Formula; Symmetry; Case; Theory; Result
diamond-cubic Ge; -; Zn(i); r2SCAN, against HSE06's band edges; "defect donor level below the conduction band edge 0.54 eV; trap depth of the deepest defect level, relative to the nearest band edge 0.22 eV"
CdAg4Ge2S7; Cc; Cl(i); r2SCAN, against HSE06's band edges; "defect donor level below the conduction band edge 0.93 eV; acceptor ionization energy ΔE_A from the valence band edge 0.93 eV; trap depth of the deepest defect level, relative to the nearest band edge 0.93 eV"
Bi6MoO12 (bismuth molybdenum oxide); R-3; Se(i); r2SCAN, against HSE06's band edges; "defect donor level below the conduction band edge 1.01 eV; acceptor ionization energy ΔE_A from the valence band edge 1.68 eV; trap depth of the deepest defect level, relative to the nearest band edge 1.01 eV"
Ti3GeO8; C222; In(Ti); r2SCAN, against HSE06's band edges; "defect donor level below the conduction band edge 3.05 eV; trap depth of the deepest defect level, relative to the nearest band edge 1.01 eV; In acceptor level above the valence band maximum 1.01 eV"